CuAlTeSe (Cc), Fe_Cu defect, in the growth regime where the defect forms most readily | r2SCAN with HSE06 band edges | E_form (E_F at midgap): 0.91 eV
FrTiBr3 (C2/m) | r2SCAN+U+rVV10 | K_0: 18 GPa
CaAu (Cmcm) | PBEsol+SOC | TCR at 300 K: 0.35 % per K | 77 K resistivity: 3.6 μΩ cm | 8 nm wire resistivity at 300 K along the best of three axes: 20 μΩ cm | current-weighted electron mean free path at 300 K: 9.4 nm | transport relaxation time τ_tr (Drude model, 300 K): 13 fs | electronic thermal conductivity from the Wiedemann–Franz law at 300 K: 41 W/m-K
SrCAs2 (R-3m) | PBEsol | electron band mass: 0.20 m₀
Ca4In3Si (Pmm2) | r²SCAN (remark: metallic, and in good metals electrons carry most of the heat) | ratio of bulk modulus to shear modulus: 1.82 | v_l: 4.22 km s⁻¹ | transverse elastic wave velocity v_t: 2.38 km s⁻¹ | v_m: 2.64 km s⁻¹ | Debye temperature: 256 K | κ_ph,min: 0.53 W/m-K
La2ScAg (Imm2) | r²SCAN | scandium electric field gradient (V_zz): 3.43 ×10²¹ V/m² | asymmetry parameter η of the Sc EFG tensor: 0.26 | Sc quadrupolar coupling constant C_Q (absolute value): 18.2 MHz | frequency of the uppermost Sc NQR line: 3.88 MHz | silver electric field gradient (V_zz): 3.95 ×10²¹ V/m² | asymmetry parameter η of the Ag EFG tensor: 0.89
Ca8AuIn2 (C2/m) | r²SCAN | ⟨V_Bader⟩(Ca): 18.9 Å³ | ⟨V_Bader⟩(Au): 68.0 Å³ | ⟨V_Bader⟩(In): 68.0 Å³
CaInAlS4 (Cmcm), temp. 300 K | r²SCAN | third- to second-order force ratio F_3/F_2 in percent at classical thermal displacements: 20 | percent of heat-carrying phonon scattering due to four-phonon processes: 19 | 100 × κ_C/(κ_P + κ_C): 4